Formula, Space group, Method, Remark, Magnetic moment [μB per atom]
AgCuZnAlS4, I-4, r²SCAN+rVV10, the magnetic order is undecided, 0.0
Hf2ReGa, P4/mmm, DFT (r2SCAN), -, 0.0
YUSe4, C2/m, r²SCAN+rVV10, -, 0.0
Li2IrIn8, P4/mmm, DFT (r2SCAN), -, 0.0